{"formula": "PdGa2", "sg": "I4/mcm", "xc": "LDA", "remark": "doubtful: it includes the strain energy of another functional's geometry", "E_form [eV atom⁻¹]": -0.44}
{"formula": "AgAsP2Se6", "sg": "R-3", "xc": "r2SCAN+rVV10", "effective hole mass parallel to the ab plane [m₀]": 1.7, "effective hole mass along the crystallographic c axis [m₀]": 1.2}
{"formula": "Si2Se", "sg": "Cmcm", "case": "P incorporated on the Se sublattice (P_Se)", "xc": "r2SCAN+rVV10 with HSE06 band edges", "number of unpaired spins in charge state 0": 1, "number of unpaired spins in charge state -1": 0.00}
{"formula": "rock-salt sodium fluoride", "sg": "Fm-3m", "case": "r2SCAN-optimized structure", "xc": "HSE06", "calculated energy band gap [eV]": 8.61, "experiment": "band gap 11.9 eV"}
{"formula": "LaPtIrGe2", "sg": "I-4m2", "xc": "HSE06", "density of electronic states g(E) within roughly 0.2 eV on either side of the Fermi level [states/eV per atom]": 0.402}
{"formula": "PbFCl-type europium fluorobromide", "sg": "P4/nmm", "xc": "r2SCAN shifted to the HSE06 gap", "ordinary index no at 589 nm (E ⊥ c)": 1.89, "nc(589 nm)": 1.84}
{"formula": "BaEu2F8", "sg": "C2/m", "case": "151Eu Mössbauer spectrum", "xc": "r2SCAN", "δIS (Eu, rel. to EuF3) [mm/s]": 2.0}
{"formula": "rubidium hexabromotitanate(IV)", "sg": "Fm-3m", "case": "neutral O interstitial (O_i), 36-atom supercell", "xc": "vdW-DF-cx", "calculated largest energy gap near the Fermi level [eV]": 1.313, "calculated occupied-unoccupied gap [eV]": 1.313}